## Ni9Si2Sb (space group P4/mmm)
DFT-r2SCAN results
net magnetic moment: 0.00 μB per formula unit

## Cs6I4S (space group R-3c, #167)
r2SCAN+rVV10 results
total magnetic moment: 0.00 μB per formula unit